DFT results

Crystal, Symmetry, Functional, Calculated band gap in one spin channel [eV]
tetragonal NiLaBaO4, No. 107, HSE, 3.45
Tl2Fe2USe4, C2/m, HSE, 1.95
orthorhombic NiCmO3, No. 62, HSE, 4.06
monoclinic IrGaSr3O7, No. 8, HSE, 1.44
cubic Mn3S4, No. 227, HSE, 2.70
monoclinic RhNi2Ag3O6, No. 12, HSE, 2.84
cubic Mn4Zn3YO12, No. 204, HSE, 3.74
monoclinic AlMnCa2O6, No. 14, HSE, 3.90
BaNbV2O8, P-3m1, HSE, 4.49
triclinic Os2RbO8, No. 2, HSE, 4.52
tetragonal Co8Sr8O23, No. 107, HSE, 0.96
orthorhombic PuNi2O6, No. 58, HSE, 3.46
CoTi3S6, P6322, HSE, 1.26
monoclinic MnCuRbSe2S, No. 11, HSE, 2.02
rhombohedral Mn3Y3S8, No. 166, HSE, 3.20
Ba2MnInTe5, Cmc21, HSE, 1.72
orthorhombic Mn3YCa2O9, No. 62, HSE, 4.26
tetragonal NiEuOSe, No. 129, HSE, 2.57
rhombohedral manganese diselenide, No. 166, HSE, 1.47
trigonal IrFeMgO6, No. 163, HSE, 1.07
monoclinic Zr2CrNa3S6, No. 12, HSE, 1.28
hexagonal Pu3Na5O12, No. 189, HSE, 3.64
Rb2MnI2Br4, I4/mmm, HSE, 3.37
Cs2MnI6, Fm-3m, HSE, 3.30